Computed values

Q: What does r2SCAN+rVV10 give for Sn3O5Te (P2/m, no. 10)?
A: The total moment μ_tot is 0.00 μB per formula unit.

Task: estimate the r2SCAN+rVV10 result for KTe3O6F (R-3, no. 148).
Answer: total moment μ_tot 0.00 μB per formula unit

Task: estimate the PBEsol result for Fe6MgAs4 (P-6m2, no. 187).
Answer: total moment μ_tot 2.60 μB per formula unit

Task: estimate the PBEsol result for TiCr2CdO6 (R3, no. 146) (remark: other calculations of this phase find no net moment).
Answer: total moment μ_tot 6.0 μB per formula unit

Q: What does HSEsol give for Cu2MgSiTe4 (I-4)?
A: The total moment μ_tot is 0.00 μB per formula unit.

Q: What does r2SCAN give for NiCrTa (Amm2, no. 38)?
A: The total moment μ_tot is 0.59 μB per formula unit.

Q: What does r2SCAN+rVV10 give for Ag2BaSe2 (I4/mmm, no. 139)?
A: The total moment μ_tot is 0.00 μB per formula unit.

Task: estimate the r2SCAN result for CoMg14Y (Pm, no. 6).
Answer: total moment μ_tot 0.00 μB per formula unit

Q: What does r2SCAN give for MnMg3N3 (P63/mmc, no. 194)?
A: The total moment μ_tot is 0.00 μB per formula unit.

Q: What does r2SCAN give for Mg2KCsF6 (Pm-3m, no. 221)?
A: The total moment μ_tot is 0.00 μB per formula unit.

Task: estimate the r2SCAN+U result for Co6O12H5 (P21/m, no. 11).
Answer: total moment μ_tot 0.00 μB per formula unit

Task: estimate the r2SCAN result for Cr3KS3 (P63/m, no. 176).
Answer: total moment μ_tot 0.00 μB per formula unit

Task: estimate the BLYP result for AgNiCoTi (P4mm, no. 99).
Answer: total moment μ_tot 0.00 μB per formula unit

Q: What does r2SCAN give for Zr2SrBaO3N2 (P4mm, no. 99)?
A: The total moment μ_tot is 0.00 μB per formula unit.

Task: estimate the r2SCAN+rVV10 result for La6PdTe2 (P-62m).
Answer: total moment μ_tot 0.28 μB per formula unit

Task: estimate the PBEsol+U result for Mn2CeBaO6 (P4/mmm, no. 123) (remark: another spin order may be lower).
Answer: total moment μ_tot 7.79 μB per formula unit

Q: What does HSEsol give for GaInCuAgTe4 (I-4, no. 82)?
A: The total moment μ_tot is 0.00 μB per formula unit.

Task: estimate the TPSS result for Cd4FeOSe4 (I-4) (remark: another spin order may be lower).
Answer: total moment μ_tot 4.01 μB per formula unit

Task: estimate the r2SCAN+rVV10 result for orthorhombic SiSe2.
Answer: total moment μ_tot 0.00 μB per formula unit

Q: What does r2SCAN+rVV10 give for TiRb2As2 (Ibam, no. 72)?
A: The total moment μ_tot is 0.00 μB per formula unit.

Q: What does r2SCAN give for IrFe2Si (F-43m, no. 216)?
A: The total moment μ_tot is 5.14 μB per formula unit.

Task: estimate the r2SCAN result for YLuFe2In4 (Amm2) (remark: another spin order may be lower).
Answer: total moment μ_tot 4.49 μB per formula unit

Task: estimate the r2SCAN result for TcY6CaSi8O28 (P1, no. 1) (remark: the magnetic order is undecided).
Answer: total moment μ_tot 3.00 μB per formula unit

Q: What does r2SCAN+rVV10 give for B1 LuN?
A: The total moment μ_tot is 0.00 μB per formula unit.